First-principles data

DFT-r2SCAN gives ZrRhPdCo (Pmmm) a cell volume of 60.31 Å³ and a number of formula units Z of 1.
r2SCAN+rVV10 predicts that CoNiTe4 (P2/m) has a cell volume V (6 atoms) of 136.4 Å³.
r2SCAN+rVV10 predicts that K2Al2As2O7 (Imm2) has a unit cell volume (Z = 2) of 440.7 Å³.
r2SCAN+rVV10 predicts that Ta$_{5}$Co (C2/m) has a unit cell volume of 198.6 Å³, a number of atoms in the cell of 12 and a volume per atom of 16.55 Å³.
r2SCAN+rVV10 gives Zr$_{2}$TiS$_{2}$Se$_{4}$ (P3m1) a cell volume V (9 atoms) of 211.7 Å³.
PET-OMAD-S (machine-learned potential) predicts that Pd8AgZn2 (C2/m) has a volume of the unit cell of 317.8 Å³ and a number of atoms in the cell of 22.
DFT-r2SCAN predicts that MgMn$_{3}$SeTe$_{3}$ (C2) has a unit cell volume of 483.5 Å³ and a number of formula units Z of 2.
DFT-PBEsol predicts that ScAlN$_{2}$ (P3m1) has a unit cell volume of 97.88 Å³ and a number of atoms in the cell of 8.
r2SCAN+rVV10 gives C$_{20}$H$_{20}$N$_{2}$O$_{8}$ (P-1) a volume of the conventional unit cell (50 atoms) of 455.5 Å³ and a volume per atom of 9.110 Å³.
rev-vdW-DF2 gives In4TeSeS2 (P1, triclinic) a cell volume of 481.5 Å³, a number of formula units Z of 2 and a volume per atom of 30.09 Å³.
DFT-r2SCAN predicts that Pt$_{3}$Hg$_{2}$Se$_{2}$ (I2$_{1}$3) has a unit-cell volume (Z = 4) of 582.1 Å³ and a volume per atom of 20.79 Å³.
DFT-r2SCAN predicts that TaCu3 (Fm-3m) has a cell volume (16 atoms) of 208.2 Å³ and a volume per atom of 13.01 Å³.